DFT results

Ti2Cr3Mn (R-3m) by DFT-r2SCAN -> NN Cr–Cr separation 2.39 angstrom, closest Cr–Mn contact distance 2.42 angstrom, closest Ti–Mn contact distance 2.81 angstrom
Na8As2Te (Immm) by r²SCAN+rVV10 -> NN Na–Na separation 2.94 angstrom, closest Na–As contact distance 2.97 angstrom, closest Na–Te contact distance 3.15 angstrom
MgCuAl4 (Cmcm) by DFT-r2SCAN -> closest Cu–Al contact distance 2.44 angstrom, NN Al–Al separation 2.70 angstrom, closest Mg–Cu contact distance 2.79 angstrom
SrPdGa (P63/mmc) by DFT-r2SCAN -> closest Pd–Ga contact distance 2.51 angstrom, closest Sr–Pd contact distance 3.37 angstrom
Zr5PtSb3 (P63/mcm) by DFT-r2SCAN -> closest Zr–Pt contact distance 2.76 angstrom, NN Zr–Zr separation 2.91 angstrom, closest Zr–Sb contact distance 2.99 angstrom
AgMnS2 (P63/mmc) by DFT-r2SCAN -> closest Ag–S contact distance 2.36 angstrom, closest Mn–S contact distance 2.44 angstrom
CaCoPt2Si2 (Cmmm) by DFT-r2SCAN -> closest Co–Si contact distance 2.26 angstrom, closest Pt–Si contact distance 2.50 angstrom, closest Ca–Si contact distance 3.07 angstrom
Ca3RhCu3 (C2/m) by DFT-r2SCAN -> NN Cu–Cu separation 2.40 angstrom, closest Rh–Cu contact distance 2.45 angstrom, closest Ca–Cu contact distance 2.92 angstrom
AlPO4 (C2) by DFT-r2SCAN -> closest P–O contact distance 1.52 angstrom, closest Al–O contact distance 1.73 angstrom
C8H24As6BiN2RbS12 (R-3) by r²SCAN+rVV10 -> closest C–H contact distance 1.09 angstrom, closest C–N contact distance 1.49 angstrom, closest As–S contact distance 2.20 angstrom, closest Bi–S contact distance 2.83 angstrom, closest Rb–S contact distance 3.40 angstrom
YMg4Zn2 (Cmmm) by DFT-r2SCAN -> NN Zn–Zn separation 2.41 angstrom, closest Mg–Zn contact distance 2.74 angstrom, closest Y–Zn contact distance 3.20 angstrom
Pd3Si (I-4) by DFT-r2SCAN -> closest Pd–Si contact distance 2.41 angstrom
Y6SbP3Se2 (C2/m) by DFT-r2SCAN -> closest Y–P contact distance 2.79 angstrom, closest Y–Se contact distance 2.94 angstrom, closest Y–Sb contact distance 3.00 angstrom
C10H10CuN2O6P2 (P-1) by r²SCAN+rVV10 -> closest H–O contact distance 1.01 angstrom, closest H–C contact distance 1.08 angstrom, closest N–C contact distance 1.34 angstrom, closest P–O contact distance 1.49 angstrom, closest Cu–O contact distance 1.95 angstrom
Sr2InZrO6 (P21/c) by DFT-r2SCAN -> closest Zr–O contact distance 2.08 angstrom, closest In–O contact distance 2.14 angstrom, closest Sr–O contact distance 2.52 angstrom
TiB (Cmcm) by DFT-r2SCAN -> NN B–B separation 1.82 angstrom, closest Ti–B contact distance 2.35 angstrom
In2AmTe4 (Cccm) by r²SCAN+rVV10 -> closest In–Te contact distance 2.79 angstrom, closest Am–Te contact distance 3.40 angstrom
Sr4Bi2S (I4/mmm) by r²SCAN+rVV10 -> closest Sr–S contact distance 2.74 angstrom, closest Sr–Bi contact distance 3.33 angstrom
CaAg3In2 (Cmcm) by DFT-r2SCAN -> NN Ag–Ag separation 2.74 angstrom, closest Ag–In contact distance 2.78 angstrom, closest Ca–Ag contact distance 3.10 angstrom
Sr4HgF10 (I4/m) by DFT-r2SCAN -> closest Hg–F contact distance 2.44 angstrom, closest Sr–F contact distance 2.49 angstrom
AuBi2As (R-3m) by r²SCAN+rVV10 -> closest Au–Bi contact distance 2.93 angstrom, closest Bi–As contact distance 2.97 angstrom
ordered LaSb0.2P0.8 (C2/m) by r²SCAN+rVV10 -> closest La–P contact distance 2.99 angstrom, closest La–Sb contact distance 3.17 angstrom
BaPt2Ga2 (P21/c) by DFT-r2SCAN -> closest Pt–Ga contact distance 2.44 angstrom, closest Ba–Pt contact distance 3.28 angstrom
La6CoPt2 (P21/c) by DFT-r2SCAN -> closest La–Co contact distance 2.62 angstrom, closest La–Pt contact distance 2.95 angstrom